Calculated properties

Q: What does r2SCAN+rVV10 give for CuCeRbSe3 in Cmcm?
A: The conventional cell volume (24 atoms) is 661.0 Å³.

Q: What does r2SCAN give for BiTlS2 in R-3m?
A: The conventional cell volume (hexagonal axes) is 327.6 Å³, the number of atoms in the cell is 12 and the volume per atom is 27.30 Å³.